Simulation summary

Within r²SCAN+rVV10, Tl4HfSe4 (P-43m) is found to have a net magnetic moment per formula unit of 0.00 μB. RbZr4O2N3 (R3m) was studied in r2SCAN, where its net magnetic moment per formula unit equals 0.00 μB. Within r²SCANh, Na2MoO4 (Fd-3m) is found to have a net magnetic moment per formula unit of 0.00 μB. WMo3S8 (P6_3/mmc) was studied in HSE06+D3, where its net magnetic moment per formula unit equals 0.00 μB. Fe3Sn (I4/mmm) was studied in r2SCAN, where its net magnetic moment per formula unit equals 7.86 μB. Within r2SCAN, IrB3 (P6_3/mmc) is found to have a net magnetic moment per formula unit of 0.00 μB. Lu2S (R-3m) was studied in r2SCAN (remark: the magnetic order is undecided), where its net magnetic moment per formula unit equals 0.2 μB. Within r2SCAN, Ti3Pt2Au (P4/mmm) is found to have a net magnetic moment per formula unit of 0.00 μB. CrZr(BO3)2 (P-1) was studied in r²SCAN+U, where its net magnetic moment per formula unit equals 0.00 μB. trimanganese silicide (Mn3Si) (P6_3/mmc) was studied in PBEsol (remark: not the ground state), where its net magnetic moment per formula unit equals 3.95 μB. Zr6ON2 (Pnnm) was studied in r²SCAN+rVV10, where its net magnetic moment per formula unit equals 0.00 μB. Within PBEsol, WTi2Se6 (P-31m) (remark: another spin order may be lower) is found to have a net magnetic moment per formula unit of 1.43 μB.